Computed values

DFT-r2SCAN predicts that the (001) facet of In4AuRh (#123) (a half layer of Au termination above 2 In) has a surface energy per unit area of 0.92 J m⁻².
DFT-r2SCAN gives the (11-3) facet of IrYSr2O6 (#14) (remark: perhaps lowered by a distortion) a surface energy per unit area of 1.32 J m⁻².
r²SCAN+rVV10 gives the (010) facet of AlGa2AsSe3 (#8) (AlGa2AsSe3 termination above AlGa2AsSe3) a surface energy per unit area of 0.62 J m⁻².
DFT-r2SCAN predicts that the (001) facet of Ba5Sb4 (#64) (4.5 Å film) has a surface energy per unit area of 0.47 J m⁻².
DFT-HSE06 predicts that the (100) surface of Ru3CoAl4 (I4/mmm) (8.3 Å film) (remark: doubtful: it includes the strain energy of another functional's geometry) has a surface energy per unit area of 2.51 J m⁻².
DFT-PBEsol predicts that the (11-20) surface of KHBr2 (P63/mmc) (5.1 Å film) has a surface energy per unit area of 0.09 J m⁻².
r²SCAN+D4 predicts that the (10-1) facet of C18S2F10 (#2) has a surface energy per unit area of 0.09 J m⁻².
DFT-r2SCAN gives the (111) surface of IrGa2 (Fm-3m) a surface energy per unit area of 1.02 J m⁻².
DFT-r2SCAN predicts that the (20-21) facet of Zn2PtTa4 (#180) has a surface energy per unit area of 2.47 J m⁻².
DFT-r2SCAN predicts that the (1-10) surface of Bi8In3IrTa3SbO28 (P1) (remark: may be polar) has a surface energy per unit area of 0.92 J m⁻².
DFT-r2SCAN gives the (120) surface of Cu2CdSiSe3S (Pmn21) a surface energy per unit area of 0.24 J m⁻².
DFT-r2SCAN gives the (0001) facet of Zr5CSb3 (#193) a surface energy per unit area of 1.30 J m⁻².
DFT-r2SCAN predicts that the (111) facet of ordered In0.75Al0.25N (#8) (remark: may be polar) has a surface energy per unit area of 1.68 J m⁻².
DFT-r2SCAN predicts that the (101) facet of Ir3Nb2Mg (#123) (11.3 Å film) has a surface energy per unit area of 2.45 J m⁻².
DFT-r2SCAN gives the (312) facet of OsSc2 (#140) a surface energy per unit area of 1.64 J m⁻².
DFT-r2SCAN predicts that the (001) facet of Ir4GdCsSi4 (#123) has a surface energy per unit area of 0.35 J m⁻².
DFT-r2SCAN predicts that the (010) facet of WCaON2 (#26) (O termination above Ca) has a surface energy per unit area of 0.63 J m⁻².
DFT-r2SCAN gives the (0001) surface of TiTa6Fe6 (R-3m) a surface energy per unit area of 2.76 J m⁻².
DFT-r2SCAN predicts that the (120) surface of Zn7InCrSn3ON11 (Pmn21) (no spin) has a surface energy per unit area of 1.26 J m⁻².
DFT-r2SCAN predicts that the (100) surface of Ca4La6IrPd39Al10 (Pmm2) has a surface energy per unit area of 1.33 J m⁻².
r²SCAN+rVV10 gives the (100) facet of SmSbTe (#129) (a half layer of SmSbTe termination above SmSbTe) a surface energy per unit area of 1.01 J m⁻².
DFT-r2SCAN gives the (31-1) surface of Ho5CuS4 (C2/m) a surface energy per unit area of 1.06 J m⁻².
DFT-r2SCAN gives the (221) facet of OsTcTi2 (#225) a surface energy per unit area of 3.12 J m⁻².
r²SCAN+U predicts that the (010) facet of C-type FeP3O9 (FeO termination above O) has a surface energy per unit area of 1.33 J m⁻².
DFT-r2SCAN gives the (311) facet of Bi2GeO5 (#36) a surface energy per unit area of 0.78 J m⁻².
DFT-r2SCAN gives the (110) facet of L21 InAu2Ho (4.9 Å film) (remark: doubtful: the cells may be in different spin or electronic states, so their differences needn't come from the stated change) a surface energy per unit area of 0.88 J m⁻².
DFT-PBEsol predicts that the (100) facet of SnInRh2 (#139) (6.5 Å film) has a surface energy per unit area of 1.14 J m⁻².
PBEsol+D3(BJ) predicts that the (010) surface of Ag2ClBr (Fmm2) (5.9 Å film) (remark: doubtful: it includes the strain energy of another functional's geometry) has a surface energy per unit area of 0.24 J m⁻².
r²SCAN+rVV10 gives the (11-20) facet of BiSb (#160) a surface energy per unit area of 0.66 J m⁻².
DFT-r2SCAN predicts that the (111) facet of V6GeSb (#200) (a half layer of Ge termination above 3 V) has a surface energy per unit area of 2.27 J m⁻².
DFT-r2SCAN gives the (210) facet of TaTiBaNaO6 (#216) a surface energy per unit area of 1.24 J m⁻².
DFT-r2SCAN gives the (010) surface of HBO2 (P21) a surface energy per unit area of 0.47 J m⁻².